Simulation summary

Bi2Ge3O9 in P63/m
functional: phonons at Γ and the response to a field (r²SCAN)
low-frequency dielectric constant used as input to AMSET: 10.8
polar phonon effective energy ħω_eff: 49 meV

ThAlSbO₆ in P312, No. 149
functional: phonons at Γ and the response to a field (r²SCAN)
low-frequency dielectric constant used as input to AMSET: 14.7
polar phonon effective energy ħω_eff: 65 meV

BeH₂ in P4₂/mnm, No. 136, temperature: 300, bands: hse06, carriers: electrons, doping: 19
functional: phonons at Γ and the response to a field (r²SCAN)
low-frequency dielectric constant used as input to AMSET: 36.2
polar phonon effective energy ħω_eff: 115 meV

WCu₂O₄ in P-1, No. 2
functional: phonons at Γ and the response to a field (r²SCAN)
low-frequency dielectric constant used as input to AMSET: 11.7
polar phonon effective energy ħω_eff: 35 meV

AlCdON in Pmc2₁, No. 26
functional: phonons at Γ and the response to a field (r²SCAN)
low-frequency dielectric constant used as input to AMSET: 9.8
polar phonon effective energy ħω_eff: 57 meV

GaCu₂BS₄ in I-4, No. 82
functional: phonons at Γ and the response to a field (r²SCAN+rVV10)
low-frequency dielectric constant used as input to AMSET: 9.5
polar phonon effective energy ħω_eff: 43 meV

MgAs₂Te₂Se₂ in Pnma, No. 62
functional: phonons at Γ and the response to a field (r²SCAN+rVV10)
low-frequency dielectric constant used as input to AMSET: 18.3
polar phonon effective energy ħω_eff: 17 meV